First-principles data

formula; space group; theory; result
MoRh2Al; P4/mmm; DFT-HSE06; "elastic constant C13 177.9 GPa; elastic constant C33 407.6 GPa; elastic constant C44 178.9 GPa; VRH Poisson's ratio 0.251; polycrystalline longitudinal elastic wave velocity vl 6.864 km/s; polycrystalline transverse sound velocity 3.959 km/s"
In3Al2P5; R3m; DFT-PBEsol; "elastic constant C13 41.70 GPa; elastic constant C33 141.3 GPa; elastic constant C44 31.86 GPa; VRH Poisson's ratio 0.288; theoretical Vickers hardness (Hv, empirical model) 5.509 GPa; polycrystalline longitudinal elastic wave velocity vl 5.578 km/s"
CaMgOS; P6_3mc; DFT-PBEsol; "elastic constant C13 50.39 GPa; elastic constant C33 111.4 GPa; elastic constant C44 38.76 GPa; VRH Poisson's ratio 0.286; polycrystalline longitudinal elastic wave velocity vl 6.791 km/s; polycrystalline transverse sound velocity 3.715 km/s"
RuPt2Li; P4/mmm; DFT-PBEsol; "elastic constant C13 78.06 GPa; elastic constant C33 141.6 GPa; elastic constant C44 79.78 GPa; unscreened plasma energy averaged over polarisation directions 6.290 eV; unscreened plasma energy in the basal plane 7.210 eV; unscreened plasma frequency along c 3.833 eV"
AgLiCdSiS4; I-4; DFT-HSE06; "elastic constant C13 39.13 GPa; elastic constant C33 62.68 GPa; elastic constant C44 23.88 GPa; VRH Poisson's ratio 0.323; polycrystalline longitudinal elastic wave velocity vl 4.598 km/s; polycrystalline transverse sound velocity 2.350 km/s"
RhAlF6; R-3; DFT-HSE06; "elastic constant C13 39.12 GPa; elastic constant C33 132.6 GPa; elastic constant C44 76.91 GPa; VRH Poisson's ratio 0.100; polycrystalline longitudinal elastic wave velocity vl 5.054 km/s; polycrystalline transverse sound velocity 3.370 km/s"
Rb4BeAs2; R-3m; DFT-PBEsol; "elastic constant C13 6.46 GPa; elastic constant C33 38.37 GPa; elastic constant C44 4.16 GPa; VRH Poisson's ratio 0.302; polycrystalline longitudinal elastic wave velocity vl 2.789 km/s; polycrystalline transverse sound velocity 1.486 km/s"
TaRhNiAu; I-4m2; DFT-PBEsol; "elastic constant C13 198.9 GPa; elastic constant C33 354.8 GPa; elastic constant C44 121.6 GPa; VRH Poisson's ratio 0.327; polycrystalline longitudinal elastic wave velocity vl 4.929 km/s; polycrystalline transverse sound velocity 2.502 km/s"
LuGaB2O6; R-3; DFT-PBEsol; "elastic constant C13 112.7 GPa; elastic constant C33 214.9 GPa; elastic constant C44 77.06 GPa; VRH Poisson's ratio 0.299; polycrystalline longitudinal elastic wave velocity vl 6.860 km/s; polycrystalline transverse sound velocity 3.675 km/s"
Be2Zn2STe3; R3m; DFT-r2SCAN; "elastic constant C13 30.18 GPa; elastic constant C33 126.5 GPa; elastic constant C44 30.28 GPa; VRH Poisson's ratio 0.255; polycrystalline longitudinal elastic wave velocity vl 4.586 km/s; polycrystalline transverse sound velocity 2.629 km/s"
Al7PAs6; R3m; DFT-PBEsol; "elastic constant C13 39.07 GPa; elastic constant C33 144.3 GPa; elastic constant C44 35.61 GPa; VRH Poisson's ratio 0.269; theoretical Vickers hardness (Hv, empirical model) 6.103 GPa; polycrystalline longitudinal elastic wave velocity vl 6.022 km/s"
Li2TeI6; R-3; HSE06+D3; "elastic constant C13 2.89 GPa; elastic constant C33 10.74 GPa; elastic constant C44 2.65 GPa; VRH Poisson's ratio 0.246"